Formula, Symmetry, Method, Result
tetragonal SnFr2At2Cl2, I4/mmm, r2SCAN+rVV10, E_above_hull 0.0 meV/atom; density 5.73 g/cc; DFT+SOC formation energy -1.414 eV atom⁻¹
orthorhombic Y3Ge4 (001)/hexagonal Ru (10-10), -, r2SCAN+rVV10, separation work 3.99 J/m2; smallest cross-interface atomic separation 2.39 Å; work function difference (Y3Ge4 minus Ru) -0.594 eV